Computed values

Task: estimate the DFT-r2SCAN result for Ni₆Ca₃Sb₄As₂ (Immm, #71).
Answer: principal EFG component V_zz at the Sb site 22.2 ×10²¹ V/m², EFG asymmetry (Sb) 0.12, Sb quadrupolar coupling magnitude 291 MHz, highest pure quadrupole resonance frequency of antimony 87.0 MHz, principal EFG component V_zz at the As site 12.2 ×10²¹ V/m² and EFG asymmetry (As) 0.36

Q: What does DFT-r2SCAN give for ZnAu₃Mn (P2₁/m, #11)?
A: The mean atoms-in-molecules (AIM) basin volume for Mn is 10.9 Å3, the mean atoms-in-molecules (AIM) basin volume for Au is 19.7 Å3 and the mean atoms-in-molecules (AIM) basin volume for Zn is 11.7 Å3.